Calculated properties

With r2SCAN, we obtain for AgCu₄Y in F4̄3m a DOS at EF of 0.59 per eV per atom.

Calculations on CmFe2AsN in Cmcm with r2SCAN yield a DOS at EF of 0.39 per eV per atom.

Calculations on Pd₅MnS in P4/mmm with r2SCAN yield a DOS at EF of 0.39 per eV per atom.

With r2SCAN, we obtain for Al₃Ni₄Y₂ in Cmce a DOS at EF of 0.56 per eV per atom.